Computed values

monoclinic BaS3O9 in No. 4
functional: r2SCAN
mean Bader charge (Ba): 1.78 e
mean Bader charge (S): 3.50 e
mean Bader charge (O): -1.36 e

rhombohedral KBe2(BO3)F2 (KBBF) in No. 167
functional: r2SCAN
mean Bader charge (K): 0.91 e
mean Bader charge (Be): 1.77 e
mean Bader charge (B): 2.43 e
mean Bader charge (O): -1.69 e
mean Bader charge (F): -0.90 e

monoclinic Cs4TeClF in No. 11
functional: r2SCAN+rVV10
mean Bader charge (Cs): 0.80 e
mean Bader charge (Te): -1.46 e
mean Bader charge (Cl): -0.86 e
mean Bader charge (F): -0.88 e

orthorhombic SrMg2Rh in No. 63
functional: r2SCAN
mean Bader charge (Sr): 1.25 e
mean Bader charge (Mg): 1.08 e
mean Bader charge (Rh): -3.40 e

monoclinic Rb5Tc2O6 in No. 15
functional: r2SCAN
mean Bader charge (Rb): 0.84 e
mean Bader charge (Tc): 1.44 e
mean Bader charge (O): -1.18 e

orthorhombic Y3TaN4 in No. 65
functional: r2SCAN
mean Bader charge (Y): 1.84 e
mean Bader charge (Ta): 2.20 e
mean Bader charge (N): -1.93 e

orthorhombic LaMn2SiC in No. 63
functional: r2SCAN
mean Bader charge (La): 1.60 e
mean Bader charge (Mn): 0.47 e
mean Bader charge (Si): -1.06 e
mean Bader charge (C): -1.49 e

trigonal Y3Rh9GeB2 in No. 164
functional: r2SCAN
mean Bader charge (Y): 1.80 e
mean Bader charge (Rh): -0.63 e
mean Bader charge (Ge): 0.18 e
mean Bader charge (B): 0.03 e

triclinic ReHCl6 in No. 2
functional: r2SCAN+rVV10
mean Bader charge (Re): 1.98 e
mean Bader charge (H): 0.42 e
mean Bader charge (Cl): -0.40 e

tetragonal Tl4V3F10 in No. 139
functional: r2SCAN+U
mean Bader charge (Tl): 0.87 e
mean Bader charge (V): 1.62 e
mean Bader charge (F): -0.83 e

monoclinic K2CeMgS4 in No. 10
functional: r2SCAN+rVV10
mean Bader charge (K): 0.80 e
mean Bader charge (Ce): 1.97 e
mean Bader charge (Mg): 1.71 e
mean Bader charge (S): -1.32 e

orthorhombic SrSnSb in No. 63
functional: r2SCAN+rVV10
mean Bader charge (Sr): 1.37 e
mean Bader charge (Sn): -0.08 e
mean Bader charge (Sb): -1.29 e

Pt2RhGa in Fmmm
functional: r2SCAN
mean Bader charge (Pt): -0.44 e
mean Bader charge (Rh): -0.04 e
mean Bader charge (Ga): 0.92 e

SrLa3Rh in P63/mmc
functional: r2SCAN
mean Bader charge (Sr): 0.90 e
mean Bader charge (La): 0.32 e
mean Bader charge (Rh): -1.87 e

monoclinic K2NaNpCl6 in No. 14
functional: r2SCAN+U
mean Bader charge (K): 0.88 e
mean Bader charge (Na): 0.89 e
mean Bader charge (Np): 2.10 e
mean Bader charge (Cl): -0.79 e

BaCu(SeO3)2 in C2/c
functional: r2SCAN
mean Bader charge (Ba): 1.70 e
mean Bader charge (Cu): 1.18 e
mean Bader charge (Se): 2.03 e
mean Bader charge (O): -1.16 e